Computed values

When YDySm2N4 (P2/m, No. 10) is calculated with r2SCAN, the unit cell volume (Z = 1) is 123.0 Å³.
We ran HSE06 on HfSeH2 (R3m, No. 160) and found that its unit-cell volume (hexagonal axes, Z = 3) is 141.0 Å³.